Simulation summary

CuPd4La2Ge3 in P-4m2, No. 115
functional: r2SCAN
interband ε2 (0.5 eV): 76
interband ε2 (0.75 eV): 45
interband ε2 (1 eV): 22
interband ε2 (1.25 eV): 19
interband ε2 (1.5 eV): 16
interband ε2 (2 eV): 12

ZnLa in Pnma, No. 62
functional: r2SCAN
interband ε2 (3 eV): 7.6
interband ε2 (5 eV): 3.1

IrLa3C4 in C2/m, No. 12
functional: r2SCAN
interband ε2 (0.5 eV): 47
interband ε2 (0.75 eV): 41
interband ε2 (1 eV): 39
interband ε2 (1.25 eV): 31
interband ε2 (1.5 eV): 19
interband ε2 (2 eV): 9.0

MgAg4 in I4/m
functional: r2SCAN
interband ε2 (0.5 eV): 63
interband ε2 (0.75 eV): 20
interband ε2 (1 eV): 7.2
interband ε2 (1.25 eV): 3.7
interband ε2 (1.5 eV): 2.0
interband ε2 (2 eV): 1.1

ZnCo8 in I4/mmm, No. 139
functional: r2SCAN
interband ε2 (3 eV): 15
interband ε2 (5 eV): 4.3

Th7Pb in Fm-3m
functional: r2SCAN
interband ε2 (0.5 eV): 229
interband ε2 (0.75 eV): 116
interband ε2 (1 eV): 65
interband ε2 (1.25 eV): 55
interband ε2 (1.5 eV): 39
interband ε2 (2 eV): 29

ZnPdMg6 in I4/mmm, No. 139
functional: r2SCAN
interband ε2 (3 eV): 4.6
interband ε2 (5 eV): 2.0

AuSn2 in Pbca
functional: r2SCAN
interband ε2 (0.5 eV): 91
interband ε2 (0.75 eV): 75
interband ε2 (1 eV): 75
interband ε2 (1.25 eV): 56
interband ε2 (1.5 eV): 43
interband ε2 (2 eV): 36

Pt2AgIn in P4/mmm
functional: r2SCAN
interband ε2 (0.5 eV): 34
interband ε2 (0.75 eV): 78
interband ε2 (1 eV): 56
interband ε2 (1.25 eV): 29
interband ε2 (1.5 eV): 25
interband ε2 (2 eV): 19

CoW2 in I4/mcm, No. 140
functional: r2SCAN
interband ε2 (0.5 eV): 59
interband ε2 (0.75 eV): 45
interband ε2 (1 eV): 37
interband ε2 (1.25 eV): 30
interband ε2 (1.5 eV): 31
interband ε2 (2 eV): 32

Cu4Au in C2/m
functional: r2SCAN
interband ε2 (3 eV): 6.8
interband ε2 (5 eV): 6.0

Ga2CoTa6 in P-62m, No. 189
functional: r2SCAN
interband ε2 (0.5 eV): 45
interband ε2 (0.75 eV): 54
interband ε2 (1 eV): 31
interband ε2 (1.25 eV): 33
interband ε2 (1.5 eV): 32
interband ε2 (2 eV): 23

Tl-1212 Cu2CaSr2TlO7
functional: r2SCAN
interband ε2 (0.5 eV): 13
interband ε2 (0.75 eV): 9.9
interband ε2 (1 eV): 5.9
interband ε2 (1.25 eV): 4.3
interband ε2 (1.5 eV): 2.7
interband ε2 (2 eV): 1.2

ordered Mg0.375Zn0.625 in Cmmm, No. 65
functional: r2SCAN
interband ε2 (0.5 eV): 170
interband ε2 (0.75 eV): 101
interband ε2 (1 eV): 42
interband ε2 (1.25 eV): 28
interband ε2 (1.5 eV): 25
interband ε2 (2 eV): 18

Ta4Fe3 in P6/mmm
functional: r2SCAN
interband ε2 (3 eV): 18
interband ε2 (5 eV): 9.2

NbTi2P in Cmcm, No. 63
functional: r2SCAN
interband ε2 (3 eV): 17
interband ε2 (5 eV): 8.9